Calculated properties

We ran PET-OMAD-S (machine-learned potential) on Ca2IrRh3 (R-3m) and found that its volume of the unit cell (hexagonal axes, 18 atoms) is 310.5 Å³.

When hcp Ag (P63/mmc) is calculated with PET-OMAD-S (machine-learned potential), the volume of the unit cell (2 atoms) is 33.28 Å³.

When Mo2CuAl9 (P312) is calculated with PET-MAD-S 1.6 (machine-learned potential), the volume of the unit cell is 178.3 Å³ and the number of formula units Z is 1.

We ran HSE06 on ordered Hf0.5Zr0.5CuGa (P-6m2) and found that its volume of the unit cell is 197.8 Å³, its number of atoms in the cell is 12 and its volume per atom is 16.49 Å³.

When MgSc2N2F2 (F-43m) is calculated with SevenNet-0 (machine-learned potential), the volume of the unit cell is 767.3 Å³ and the number of atoms in the cell is 56.

When Nb5VIrAu (Pmm2) is calculated with PBEsol, the volume of the unit cell is 131.7 Å³, the number of formula units Z is 1 and the volume per atom is 16.46 Å³.

We ran PET-MAD-S 1.6 (machine-learned potential) on ordered RbAl0.5Ga0.5Se1.5S0.5 (P1) and found that its volume of the unit cell is 249.6 Å³, its number of atoms in the cell is 8 and its volume per atom is 31.20 Å³.

When Tb6YTe8 (Fm-3m) is calculated with r2SCAN+rVV10, the volume of the unit cell (60 atoms) is 1838 Å³.

When MgScAl6 (P4/mmm) is calculated with PET-OMat-S (machine-learned potential), the volume of the unit cell is 140.0 Å³ and the number of atoms in the cell is 8.

We ran PBEsol on ordered LaGa0.5Al0.5Si2 (Amm2) and found that its volume of the unit cell (16 atoms) is 314.7 Å³ and its volume per atom is 19.67 Å³.

We ran MACE-MPA-0 (machine-learned potential) on Ca3MgF8 (Pm-3m) and found that its volume of the unit cell (12 atoms) is 158.4 Å³.

We ran r2SCAN on Ag2PbCl4 (C2/m) and found that its volume of the unit cell (14 atoms) is 386.4 Å³.

We ran r2SCAN on BeIn2S4 (I-42m) and found that its volume of the unit cell is 319.6 Å³ and its number of atoms in the cell is 14.

We ran LDA on ordered In0.5Ga0.5Sb (Cm) and found that its volume of the unit cell is 246.2 Å³ and its number of atoms in the cell is 8.

When orthorhombic CaSnO3 is calculated with rVV10, the volume of the unit cell (Z = 4) is 257.8 Å³.

We ran r2SCAN on HfRe2 (Fd-3m) and found that its volume of the unit cell (24 atoms) is 410.6 Å³ and its volume per atom is 17.11 Å³.

We ran r2SCAN+D3(BJ)-ATM on MgY3GaSi (I4/mmm) and found that its volume of the unit cell is 561.9 Å³ and its number of atoms in the cell is 24.

We ran PET-OMat-S (machine-learned potential) on rock-salt MgS (Fm-3m) and found that its volume of the unit cell is 142.7 Å³, its number of formula units Z is 4 and its volume per atom is 17.84 Å³.

We ran PBEsol on Ir5Co (Pm) and found that its volume of the unit cell is 81.62 Å³ and its number of atoms in the cell is 6.

When BaSr2HgHf2Zr2O12 (C2) is calculated with r2SCAN, the volume of the unit cell (Z = 2) is 551.6 Å³.

When KNa2Zn2Sb4 (P4/nmm) is calculated with r2SCAN, the volume of the unit cell is 492.5 Å³ and the number of atoms in the cell is 18.

We ran HSE06+D3 on MgCd2ZnTe4 (I-4) and found that its volume of the unit cell is 504.5 Å³, its number of atoms in the cell is 16 and its volume per atom is 31.53 Å³.

When ErPdBi (F-43m) is calculated with B3LYP, the volume of the unit cell is 305.5 Å³, the number of atoms in the cell is 12 and the volume per atom is 25.46 Å³.

We ran r2SCAN on In2Al2N3As (Pm) and found that its volume of the unit cell (Z = 1) is 123.2 Å³.